First-principles data

Sc2Hf5Zr5 (space group C2/m) was studied in r2SCAN, where its principal EFG component Vzz at the Sc site equals -0.47 ×10²¹ V/m², its EFG asymmetry parameter η at the Sc site equals 0.07, its Sc quadrupolar coupling constant CQ (absolute value) equals 2.52 MHz and its highest Sc NQR frequency equals 0.540 MHz.
spinel trinickel tetrasulfide was studied in r2SCAN, where its principal EFG component Vzz at the S site equals 0.28 ×10²¹ V/m², its EFG asymmetry parameter η at the S site equals 0.00, its S quadrupolar coupling constant CQ (absolute value) equals 0.471 MHz and its highest S NQR frequency equals 0.235 MHz.
Ca2LaZn (space group P4mm) was studied in r2SCAN, where its principal EFG component Vzz at the La site equals -3.55 ×10²¹ V/m², its EFG asymmetry parameter η at the La site equals 0.00, its La quadrupolar coupling constant CQ (absolute value) equals 17.7 MHz, its highest La NQR frequency equals 3.79 MHz, its principal EFG component Vzz at the Zn site equals -0.21 ×10²¹ V/m² and its EFG asymmetry parameter η at the Zn site equals 0.00.
Sr2TiTaO6 (space group P4/mmm) was studied in r²SCAN+U, where its principal EFG component Vzz at the Sr site equals 0.62 ×10²¹ V/m², its EFG asymmetry parameter η at the Sr site equals 0.00, its Sr quadrupolar coupling constant CQ (absolute value) equals 4.55 MHz, its highest Sr NQR frequency equals 0.758 MHz, its principal EFG component Vzz at the Ti site equals 0.35 ×10²¹ V/m² and its EFG asymmetry parameter η at the Ti site equals 0.00.
Within r2SCAN, LiNb7O12 (space group P21/c) is found to have a principal EFG component Vzz at the Li site of 0.22 ×10²¹ V/m², an EFG asymmetry parameter η at the Li site of 0.13, a Li quadrupolar coupling constant CQ (absolute value) of 0.215 MHz and a highest Li NQR frequency of 0.108 MHz.
Within r2SCAN, CeYZn2As2O2 (space group P4mm) is found to have a principal EFG component Vzz at the Y site of 9.41 ×10²¹ V/m², a principal EFG component Vzz at the Zn site of -0.86 ×10²¹ V/m², a Zn quadrupolar coupling constant CQ (absolute value) of 2.53 MHz and a highest Zn NQR frequency of 0.724 MHz.
Within r2SCAN, La3Co2Zn4 (space group C2/m) is found to have a principal EFG component Vzz at the Co site of 3.36 ×10²¹ V/m², an EFG asymmetry parameter η at the Co site of 0.24, a Co quadrupolar coupling constant CQ (absolute value) of 34.2 MHz and a highest Co NQR frequency of 7.28 MHz.
Rb2LiPdBr6 (space group R-3m) was studied in r²SCAN+rVV10, where its principal EFG component Vzz at the Li site equals 0.02 ×10²¹ V/m².